Computed values

CABB (Cs₂AgBiBr₆) in Fm3̄m | BEEF-vdW | cell volume (40 atoms) 1575 Å³